DFT results

r2SCAN with spin–orbit coupling gives negative charge carriers (e⁻) in CuIn3Sb2Te2 [P-4m2] (remark: The undoped crystal's own electrons and holes change the coefficient by 10 μV/K or more up to 10¹⁸ per cm³ at 600 K and up to 10¹⁹ at 900 K, and the second set's often at heavier doping and lower temperature too. Those values hang on the gap, and on giving electrons and holes the same relaxation time. r2SCAN usually makes a gap too narrow) an absolute Seebeck coefficient S(T = 300 K) at doping level N = 1e+18 cm⁻³ of -76 μV K⁻¹ and an absolute Seebeck coefficient S(T = 300 K) at doping level N = 1e+19 cm⁻³ of -65 μV K⁻¹.

r²SCAN predicts that HfFeRh4Zn2 [P4/mmm] has a plasma energy ħω_p of 3.40 eV, a v_F,rms of 6.24 ×10⁵ m/s, a resistivity–mean free path product (ρλ) of 27.2 ×10⁻¹⁶ Ω m², a smallest intraband plasma frequency of 2.87 eV, a highest plasma frequency ω_p in any direction of 3.64 eV and a ρλ along the most favorable axis of 24.1 ×10⁻¹⁶ Ω m².

r²SCAN predicts that the (130) surface of SrYCuSe2S [Cmcm] (ending in Cu over SrS) has a surface energy γ of 0.51 J m⁻².

HSE06 predicts that germanium dioxide [P321] has a formation energy per atom of -1.62 eV per atom. Experiment gives GeO2 (phase not stated) a formation enthalpy of -580 kJ/mol (298 K).

r2SCAN+rVV10 gives Rb2CuCl5 [I4mm] a Rb-site V_zz of 2.82 ×10²¹ V/m², a η of the EFG at Rb of 0.12, a Rb quadrupolar coupling constant C_Q (absolute value) of 9.09 MHz, a highest pure quadrupole resonance frequency of rubidium of 4.55 MHz, a Cu-site V_zz of -16.8 ×10²¹ V/m² and a η of the EFG at Cu of 0.00.

r²SCAN gives Mo2Ni9Zn [P4/mmm] a Zn quadrupolar coupling constant C_Q (absolute value) of 1.83 MHz and a highest pure quadrupole resonance frequency of zinc of 0.548 MHz.

r²SCAN predicts that MgHfCoIr [F-43m] has an unscreened Drude plasma frequency ħω_p of 3.75 eV, an energy of the lowest-lying plasmon of 14.92 eV, a total solar absorptance of an opaque surface of 48 %, a visible light transmission (VLT) through a 10 nm film of 24 % and a mean ε2 over 800–2500 nm (interband only, no Drude term) of 27.

r2SCAN with spin–orbit coupling predicts that Hf2ON2 [P1] has a valence-band spin splitting of 23 meV, a spin splitting of the conduction band of 0.00 meV and a spin-splitting parameter α of the conduction band of 0.06 eV Å.

HSE06 gives the (01-15) surface of SrNi2(AsO4)2 [R-3] (top layer O, then 2 O, from the bulk band edges) an E_vac − E_CBM of 3.79 eV.

r2SCAN+rVV10 gives MgIBr [C2/m] an electron effective mass of 0.31 m_e.

r²SCAN gives BeCdGe2As4 [I-4] a minimum Be–As interatomic distance of 2.30 Å, a minimum Ge–As interatomic distance of 2.43 Å and a minimum Cd–As interatomic distance of 2.59 Å.

GGA-PBEsol predicts that SrCaTeO5 [P1] has a cell volume per atom of 15.8 Å³ per atom.

r²SCAN predicts that SrRh2H7 [Cmmm] has a Sr-site V_zz of -4.08 ×10²¹ V/m², a η of the EFG at Sr of 0.09, a Sr quadrupolar coupling constant C_Q (absolute value) of 30.1 MHz, a highest pure quadrupole resonance frequency of strontium of 5.01 MHz, a Rh-site V_zz of -3.75 ×10²¹ V/m² and a η of the EFG at Rh of 0.38.

HSE06 gives MgCoF4 [I-42m] a theoretical electronic band gap of 5.50 eV.

HSE06 gives BaAlCr2O8 [P1] a theoretical lowest direct bandgap of 1.58 eV.

r²SCAN gives PrB2O4Cl [P-1] (at T = 600 K) a phonon thermal conductivity in the a direction inside one 100 nm grain of 5.0 W/(m K), a b-axis lattice thermal conductivity of a single 100 nm grain of 1.6 W/(m K) and an intragranular κ_lat along the c axis (grain size 100 nm) of 0.95 W/(m K).